* antiperovskite SnSr3O [Pm-3m]: PET-OMAD, quasi-harmonic to first order, at constant pressure, on a structure that the potential relaxed and DFT didn't heat capacity at constant pressure at 300 K by a learned potential 122.5 J/(mol K)
* NbNi5Ga4 [P63/mmc]: a learned potential, quasi-harmonic to first order, at constant pressure, on a structure that the potential relaxed and DFT didn't heat capacity at constant pressure at 300 K by a learned potential 242 J/(mol K)
* Cd2Au5MgPr2 [R-3m]: a learned potential, quasi-harmonic to first order, at constant pressure, on a structure that the potential relaxed and DFT didn't heat capacity at constant pressure at 300 K by a learned potential 251 J/(mol K)
* Pb2TmNa [P4/mmm]: PET-OMat, quasi-harmonic to first order, at constant pressure (on a structure that the potential relaxed and DFT didn't) heat capacity at constant pressure at 300 K by a learned potential 99.6 J/(mol K)
* TmHg2Zn [Fm-3m]: a learned potential, quasi-harmonic to first order, at constant pressure, on a structure that the potential relaxed and DFT didn't heat capacity at constant pressure at 300 K by a learned potential 103.6 J/(mol K)
* ULi4O5 [I4/m]: PET-OMat, quasi-harmonic to first order, at constant pressure, on a structure that the potential relaxed and DFT didn't heat capacity at constant pressure at 300 K by a learned potential 209 J/(mol K)
* GaTi5Sb2 [I4/mcm]: a learned potential, quasi-harmonic to first order, at constant pressure, on a structure that the potential relaxed and DFT didn't heat capacity at constant pressure at 300 K by a learned potential 188.0 J/(mol K)
* Cu2YNaO4 [P4/mmm]: a learned potential, quasi-harmonic to first order, at constant pressure, on a structure that the potential relaxed and DFT didn't heat capacity at constant pressure at 300 K by a learned potential 167.2 J/(mol K)
* Y2Os3Al9 [Cmcm]: a learned potential, quasi-harmonic to first order, at constant pressure, on a structure that the potential relaxed and DFT didn't heat capacity at constant pressure at 300 K by a learned potential 316 J/(mol K)
* OsNbSb [F-43m]: PET-OMAD, quasi-harmonic to first order, at constant pressure (on a structure that the potential relaxed and DFT didn't) heat capacity at constant pressure at 300 K by a learned potential 71.4 J/(mol K)
* Ni3Gd2B6 [Cmmm]: a learned potential, quasi-harmonic to first order, at constant pressure, on a structure that the potential relaxed and DFT didn't heat capacity at constant pressure at 300 K by a learned potential 206 J/(mol K)
* zircon-type NbBO4: PET-MAD, quasi-harmonic to first order, at constant pressure (on a structure that the potential relaxed and DFT didn't) heat capacity at constant pressure at 300 K by a learned potential 92.4 J/(mol K)